SrZnSbBr (space group R-3m) / r2SCAN+rVV10 / computed monolayer band gap 0.35 eV / computed E$_{g}$ (monolayer, with SOC) 0.15 eV
GaInSeS (space group P3m1) / HSE06 / computed monolayer band gap 2.23 eV
H$_{2}$TeO$_{4}$ (space group P2$_{1}$/c) / HSE06 / computed monolayer band gap 4.21 eV
IrNbS$_{4}$ (space group Pmn2$_{1}$) / HSE06 / computed monolayer band gap 1.05 eV
CrOF (space group Pmmn) / HSE06 / computed monolayer band gap 4.11 eV
PaIn$_{2}$TlCl$_{8}$ (space group P2/m) / HSE06 / computed monolayer band gap 1.89 eV
Bi$_{3}$SbS$_{6}$ (space group P2$_{1}$/m) / HSE06 / computed monolayer band gap 1.75 eV
GaGeAsSe (space group P3m1) / HSE06 / computed monolayer band gap 2.36 eV
LaSbO$_{3}$ (space group P2$_{1}$/m) / r2SCAN+rVV10 / computed monolayer band gap 2.57 eV / computed smallest direct gap of the isolated layer 2.66 eV / computed E$_{g}$ (monolayer, with SOC) 2.57 eV
PbZrO3 (space group R-3) / r2SCAN+rVV10 / computed monolayer band gap 4.20 eV / computed smallest direct gap of the isolated layer 4.57 eV / computed E$_{g}$ (monolayer, with SOC) 3.80 eV
C$_{16}$H$_{20}$Mo$_{6}$N$_{6}$O$_{22}$Zn (space group P$\bar{1}$) / HSE06 / computed monolayer band gap 3.80 eV
Tl$_{2}$RbF$_{3}$ (space group Pmc2$_{1}$) / HSE06 / computed monolayer band gap 4.00 eV
HgTeCl (space group C2/m) / HSE06 / computed monolayer band gap 2.08 eV
SnS$_{2}$ (space group R$\bar{3}$m) / r2SCAN+rVV10 / computed monolayer band gap 1.95 eV / computed smallest direct gap of the isolated layer 2.21 eV / computed E$_{g}$ (monolayer, with SOC) 1.95 eV
Mn$_{4}$Co$_{2}$CaO$_{12}$ (space group C2) / HSE06 / computed monolayer band gap 3.72 eV
AgBr$_{2}$Cl$_{5}$ (space group P1) / r2SCAN+rVV10 / computed monolayer band gap 2.10 eV / computed smallest direct gap of the isolated layer 2.12 eV
ReNa$_{2}$Cl$_{6}$ (space group R$\bar{3}$) / HSE06 / computed monolayer band gap 3.22 eV
LiPuI4 (space group P2/m) / HSE06 / computed monolayer band gap 2.83 eV
ZnS$_{2}$O$_{6}$Cl$_{2}$ (space group P$\bar{3}$) / r2SCAN+rVV10 / computed monolayer band gap 4.87 eV / computed smallest direct gap of the isolated layer 5.13 eV
C$_{6}$H$_{3}$Ag$_{2}$ClO$_{4}$S (space group P2$_{1}$/c) / HSE06 / computed monolayer band gap 3.04 eV
SbS$_{2}$ (space group C2/m) / HSE06 / computed monolayer band gap 2.15 eV